Ag1 Sc1 Se2 in P$\bar{3}$m1
functional: r²SCAN + SOC
remark: The undoped crystal's own electrons and holes change the coefficient by 10 μV/K or more up to 10¹⁸ per cm³ at 900 K, and the second set's often at heavier doping and lower temperature too. Those values hang on the gap, and on giving electrons and holes the same relaxation time. r2SCAN usually makes a gap too narrow. HSE06 gives these bands a gap of 1.38 eV
intrinsic carrier density at 600 K: 1.2e+16 per cm³
intrinsic carrier density at 900 K: 4.8e+17 per cm³